| crystal | symmetry | theory | volume per atom [Å³ per atom] |
|---|---|---|---|
| NaZnP (sodium zinc phosphide) | P4/nmm | PET-OMAD-S (machine-learned potential) | 18.4 |